Simulation summary

| Crystal | Space group | System | Functional | Remark | Result |
|---|---|---|---|---|---|
| Pnnm RuSb2(110) on P63/mmc WSe2(0001), fit 2 | - | - | r2SCAN+rVV10 | - | W_sep 0.371 J/m²; shortest nearest-neighbor distance across the interface 3.36 angstrom; interfacial dipole shift -0.0237 eV |
| junction between AlAs1−xSbx (x = 0.875) and ZnxMg1−xTe (x = 0.5625) (substrate: Zn0.5625Mg0.4375Te(110)) | - | - | HSE06 with spin–orbit coupling | - | valence band offset (AlAs0.125Sb0.875 relative to Zn0.5625Mg0.4375Te) 0.847 eV; calculated Eg(AlAs0.125Sb0.875) 1.351 eV; calculated Eg(Zn0.5625Mg0.4375Te) 2.340 eV |
| C2H6Se2 | Fdd2 | - | DFT (r2SCAN) | - | r²SCAN energy gap without spin-orbit interaction 2.31 eV |
| LiCuPaTe3 | Cmcm | - | r2SCAN+rVV10 shifted to the HSE06 gap | - | calculated offset of the absorption onset above the band gap 0.01 eV; direct optical absorption onset E_onset at 10 μm⁻¹ 1.00 eV; ideal solar cell efficiency for a 0.5 μm thick absorber with direct absorption only 29.7 % |
| Mn4Fe3Ga2 | P-1 | - | DFT (r2SCAN) | metallic, and in good metals electrons carry most of the heat | B/G 2.36; longitudinal sound velocity 4.73 km s⁻¹; transverse elastic wave velocity vt 2.46 km s⁻¹; average sound velocity 2.75 km s⁻¹; Debye characteristic temperature 345 K; minimum lattice thermal conductivity κ_min 0.95 W/(m K) |
| Sm3WO6(BO3) | P63 | - | DFT (r2SCAN) | - | F_vib(50 K) 75 meV atom⁻¹; F_vib(100 K) 74 meV atom⁻¹; F_vib(200 K) 64 meV atom⁻¹; F_vib(298 K) 47 meV atom⁻¹; F_vib(600 K) -38 meV atom⁻¹; F_vib(1000 K) -205 meV atom⁻¹ |
| Ag2AlBS4 | I-4 | - | DFT (r2SCAN) | - | phonon frequency ω of the mode with the highest Raman intensity 306 cm^-1; percent area of the most intense Raman band 31; Raman efficiency of the strongest peak 350 ×10⁻⁹ per cm per sr; differential Raman cross section per unit volume summed over all lines 1100 ×10⁻⁹ per cm per sr; average electronic dielectric constant 6.06 |
| YPt3Ga3 | R-3 | - | DFT (r2SCAN) | - | L* value 77; CIE 1976 a* coordinate 2; b* 2; metric chroma C*ab 2 |
| CrRh2 | P63/mmc | - | DFT (r2SCAN) | - | principal component of the electric field gradient at the chromium site 1.21 ×10²¹ V/m²; quadrupole asymmetry parameter for chromium 0.26; Cr quadrupolar coupling magnitude 4.41 MHz; highest-frequency Cr NQR line 2.23 MHz; principal component of the electric field gradient at the rhodium site -1.21 ×10²¹ V/m²; quadrupole asymmetry parameter for rhodium 0.11 |
| Li2SiS3 | Cmc21 | - | DFT (r2SCAN) | - | enthalpy of formation -1.21 eV atom⁻¹ |
| (VO)3(AsO4)2·2H2O | P-1 | - | r2SCAN+U | - | ∂Eg/∂p -12.7 meV/GPa; calculated hydrostatic deformation potential of the gap (dE_g/dlnV) 0.94 eV; calculated direct-gap volume deformation potential aV 0.96 eV; log-log slope of magnetic moment versus volume 0.22; bulk modulus B 74.2 GPa |
| R-3m GeSb2Te4(0001) on Immm CsO(010) | - | - | r2SCAN+rVV10 with HSE06 band edges | - | valence band offset (GeSb2Te4 relative to CsO) 0.356 eV; conduction band offset (GeSb2Te4 relative to CsO) -2.64 eV |
| Sr2RuGa | R3m | neutral Ga-on-Ru antisite, 28-atom cell | DFT (r2SCAN) | - | electronic density of states near the Fermi level (within about 0.4 eV) 0.668 states/eV per atom |
| Nb2MnSi2 | C2/m | - | DFT (r2SCAN) | - | 46 component of the elastic stiffness tensor in Voigt notation 1.3 GPa |
| LaAl5 | P6/mmm | - | DFT (r2SCAN) | - | plasma frequency 5.88 eV; rms electron group velocity at EF 7.34 ×10⁵ m/s; λ × ρ0 11.3 ×10⁻¹⁶ Ω m²; smallest intraband plasma frequency 5.67 eV; highest plasma frequency ωp in any direction 6.28 eV; resistivity scaling figure of merit ρλ for the best axis 9.94 ×10⁻¹⁶ Ω m² |
| (H3O)Br·H2O | P21/c | - | r2SCAN+rVV10 shifted to the HSE06 gap | - | refractive index na at 589 nm 1.63; refractive index for 589 nm light polarised parallel to the b-axis 1.64; n(589 nm, E ⊥ ab) 1.65 |